We ran r²SCAN on PdNi3Ti2HfAs4 (Pm) and found that its number of electrons in occupied 5d states per Hf atom is 3.2, its occupied Hf 5d band center relative to the Fermi level is -3.33 eV, its number of electrons in occupied 3d states per Ti atom is 3.0, its occupied Ti 3d band center relative to the Fermi level is -2.30 eV, its number of electrons in occupied 3d states per Ni atom is 8.9 and its occupied Ni 3d band center relative to the Fermi level is -2.26 eV.
We ran r2SCAN+rVV10 on SeBr5I (P-1) and found that its number of electrons in occupied 4p states per Se atom is 3.4, its number of electrons in occupied 5p states per I atom is 4.8, its iodine 5p band centre (filled states only, valence band top at zero) is -1.76 eV, its number of electrons in occupied 4p states per Br atom is 5.1 and its bromine 4p band centre (filled states only, valence band top at zero) is -2.42 eV.